Calculations on SnRh5Mg2Si2 (space group P4/mbm, #127) with r²SCAN yield an interband ε2 (0.5 eV) of 56, an interband ε2 (0.75 eV) of 38, an interband ε2 (1 eV) of 36, an interband ε2 (1.25 eV) of 29, an interband ε2 (1.5 eV) of 21 and an interband ε2 (2 eV) of 16. With r²SCAN, we obtain for AgPd2Mg8 (space group C2/m, #12) an interband ε2 (3 eV) of 6.5 and an interband ε2 (5 eV) of 2.3. Calculations on Fe3VTi2 (space group P4/mmm, #123) with r²SCAN yield an interband ε2 (0.5 eV) of 37, an interband ε2 (0.75 eV) of 35, an interband ε2 (1 eV) of 31, an interband ε2 (1.25 eV) of 26, an interband ε2 (1.5 eV) of 22 and an interband ε2 (2 eV) of 19. Calculations on Hf3ZrAl8 (space group R3m) with r²SCAN yield an interband ε2 (3 eV) of 17 and an interband ε2 (5 eV) of 12. With r²SCAN, we obtain for PdRh6Ru (space group P4/mmm, #123) an interband ε2 (0.5 eV) of 234, an interband ε2 (0.75 eV) of 147, an interband ε2 (1 eV) of 87, an interband ε2 (1.25 eV) of 61, an interband ε2 (1.5 eV) of 47 and an interband ε2 (2 eV) of 31. With r2SCAN+rVV10, we obtain for La8P3OS4 (space group R-3m) an interband ε2 (0.5 eV) of 24, an interband ε2 (0.75 eV) of 8.0, an interband ε2 (1 eV) of 3.1, an interband ε2 (1.25 eV) of 1.6, an interband ε2 (1.5 eV) of 1.2 and an interband ε2 (2 eV) of 1.0. With r²SCAN, we obtain for RhBa3C4 (space group C2/m, #12) an interband ε2 (3 eV) of 4.7 and an interband ε2 (5 eV) of 4.5. With r²SCAN, we obtain for Ni6MgSi4 (space group P-6m2, #187) an interband ε2 (0.5 eV) of 66, an interband ε2 (0.75 eV) of 56, an interband ε2 (1 eV) of 40, an interband ε2 (1.25 eV) of 24, an interband ε2 (1.5 eV) of 17 and an interband ε2 (2 eV) of 16. With r²SCAN, we obtain for SmCuIn (space group P-62m) an interband ε2 (0.5 eV) of 49, an interband ε2 (0.75 eV) of 34, an interband ε2 (1 eV) of 30, an interband ε2 (1.25 eV) of 29, an interband ε2 (1.5 eV) of 26 and an interband ε2 (2 eV) of 17. Calculations on ScNiRu2C (space group P4/mmm) with r²SCAN yield an interband ε2 (3 eV) of 24 and an interband ε2 (5 eV) of 10. With r²SCAN, we obtain for In3Pt2La (space group P6/mmm, #191) an interband ε2 (3 eV) of 12 and an interband ε2 (5 eV) of 7.8. Calculations on GaCu2Zr2 (space group Immm, #71) with r²SCAN yield an interband ε2 (3 eV) of 9.1 and an interband ε2 (5 eV) of 9.4. Calculations on B2 TaRu (space group Pm-3m) with r²SCAN yield an interband ε2 (3 eV) of 30 and an interband ε2 (5 eV) of 14. Calculations on PdSbAs (space group P2_13, #198) with r²SCAN yield an interband ε2 (3 eV) of 25 and an interband ε2 (5 eV) of 6.6. With r²SCAN, we obtain for TiV2Re3 (space group P4/mmm) an interband ε2 (3 eV) of 22 and an interband ε2 (5 eV) of 17. With r²SCAN, we obtain for DyPt8P2 (space group C2/m) an interband ε2 (0.5 eV) of 76, an interband ε2 (0.75 eV) of 54, an interband ε2 (1 eV) of 39, an interband ε2 (1.25 eV) of 30, an interband ε2 (1.5 eV) of 28 and an interband ε2 (2 eV) of 21. Calculations on Ag4Ba2GeSb3 (space group P-4m2, #115) with r2SCAN+rVV10 yield an interband ε2 (0.5 eV) of 64, an interband ε2 (0.75 eV) of 24, an interband ε2 (1 eV) of 20, an interband ε2 (1.25 eV) of 13, an interband ε2 (1.5 eV) of 7.7 and an interband ε2 (2 eV) of 8.9. Calculations on NiAuZn6 (space group P4/mmm) with r²SCAN yield an interband ε2 (0.5 eV) of 67, an interband ε2 (0.75 eV) of 17, an interband ε2 (1 eV) of 9.0, an interband ε2 (1.25 eV) of 13, an interband ε2 (1.5 eV) of 20 and an interband ε2 (2 eV) of 20. With r²SCAN, we obtain for CsCl-type TcTi an interband ε2 (3 eV) of 31 and an interband ε2 (5 eV) of 18. Calculations on Cu15Ni2Sr2 (space group R-3m, #166) with r²SCAN yield an interband ε2 (3 eV) of 9.8 and an interband ε2 (5 eV) of 4.2. Calculations on PtRuSc2 (space group P4/mmm, #123) with r²SCAN yield an interband ε2 (0.5 eV) of 51, an interband ε2 (0.75 eV) of 59, an interband ε2 (1 eV) of 46, an interband ε2 (1.25 eV) of 28, an interband ε2 (1.5 eV) of 22 and an interband ε2 (2 eV) of 12. With r²SCAN, we obtain for Mg5La (space group P6/mmm, #191) an interband ε2 (0.5 eV) of 76, an interband ε2 (0.75 eV) of 54, an interband ε2 (1 eV) of 39, an interband ε2 (1.25 eV) of 37, an interband ε2 (1.5 eV) of 34 and an interband ε2 (2 eV) of 17. With r²SCAN, we obtain for Mg8PdIn2 (space group Immm) an interband ε2 (0.5 eV) of 63, an interband ε2 (0.75 eV) of 30, an interband ε2 (1 eV) of 27, an interband ε2 (1.25 eV) of 37, an interband ε2 (1.5 eV) of 46 and an interband ε2 (2 eV) of 30. With r²SCAN, we obtain for Au2AgPtLa4 (space group R-3m, #166) an interband ε2 (3 eV) of 6.8 and an interband ε2 (5 eV) of 9.6. With r²SCAN, we obtain for Sc4GeN2S (space group P-6m2, #187) an interband ε2 (0.5 eV) of 15, an interband ε2 (0.75 eV) of 19, an interband ε2 (1 eV) of 21, an interband ε2 (1.25 eV) of 33, an interband ε2 (1.5 eV) of 15 and an interband ε2 (2 eV) of 8.9. Calculations on PtSi (space group R-3m, #166) with r²SCAN yield an interband ε2 (0.5 eV) of 18, an interband ε2 (0.75 eV) of 23, an interband ε2 (1 eV) of 20, an interband ε2 (1.25 eV) of 18, an interband ε2 (1.5 eV) of 17 and an interband ε2 (2 eV) of 14. Calculations on PtBaP (space group P2_1/c, #14) with r2SCAN+rVV10 yield an interband ε2 (3 eV) of 8.8 and an interband ε2 (5 eV) of 6.7. Calculations on Al4GaMg (space group Cmmm, #65) with r²SCAN yield an interband ε2 (3 eV) of 7.5 and an interband ε2 (5 eV) of 1.4. With r²SCAN, we obtain for CuPdIrZr (space group Pmmm, #47) an interband ε2 (0.5 eV) of 12, an interband ε2 (0.75 eV) of 13, an interband ε2 (1 eV) of 18, an interband ε2 (1.25 eV) of 24, an interband ε2 (1.5 eV) of 29 and an interband ε2 (2 eV) of 44. With r²SCAN, we obtain for Ba2Ag12Al5 (space group R-3m) an interband ε2 (3 eV) of 7.9 and an interband ε2 (5 eV) of 4.1. Calculations on Ba2InIrO6 (space group Fm-3m) with r²SCAN yield an interband ε2 (0.5 eV) of 1.7, an interband ε2 (0.75 eV) of 0.14, an interband ε2 (1 eV) of 0.00, an interband ε2 (1.25 eV) of 0.00, an interband ε2 (1.5 eV) of 0.01 and an interband ε2 (2 eV) of 2.4. Calculations on MgNi6Ga5 (space group Cmmm) with r²SCAN yield an interband ε2 (3 eV) of 7.9 and an interband ε2 (5 eV) of 10.